Calculated properties

* rhombohedral BiI3, La at the Bi position (La(Bi)), chemical potentials set by the host's decomposition products: r2SCAN+rVV10 with HSE06 band edges (remark: further charges may be stable) E_f(q = 0, EF = E_VBM) 0.35 eV, E_f(q = -1, EF = E_VBM) 3.23 eV, E_f(q = -2, EF = E_VBM) 6.02 eV